r2SCAN+U run on GeVO(PO4) in P-1 finished: bulk modulus = 42 GPa
PBEsol+D3 run on Cd2AsI in I-42d finished: lowest zone-center optical phonon frequency (negative if imaginary) = 12.41 cm-1
DFT-PBEsol run on HfVGe2 in Imm2 finished: Voigt-Reuss-Hill Poisson ratio ν_VRH = 0.404, longitudinal wave velocity of the polycrystalline aggregate = 4.296 km/s, polycrystalline shear wave velocity = 1.726 km/s, Debye temperature Θ_D from the average sound velocity = 224.6 K
r2SCAN+rVV10 run on ordered AlSb0.75As0.25 in P-43m finished: second-order elastic constant C11 = 93.2 GPa, second-order elastic constant C12 = 45.2 GPa, second-order elastic constant C44 = 44.3 GPa
DFT-r2SCAN run on amorphous Si79Ti21 oxide (remark: a learned potential made the glass) finished: dielectric constant κ (static) = 5.056
DFT-HSE06 run on zinc-blende BAs, vacancy-assisted diffusion of substitutional germanium on boron sites, q = -2 finished: migration energy (E_m) for three-dimensional transport = 3.91 eV, max. E_TS over solute jumps = 1.91 eV
DFT-r2SCAN run on BaCu3O4 (barium copper oxide) in Cmmm, (001) surface, terminated by a half-occupied layer of Ba, with Cu3O4 beneath finished: outward displacement of the outermost Ba atoms relative to the slab centre = -0.23 Å
DFT-HSE06 run on BaZn2Si2O7 in Cmcm, phosphorus substitutional on silicon finished: transition level ε(+/-) measured from the VBM = 4.99 eV, transition level ε(+/-) measured down from the CBM = 0.27 eV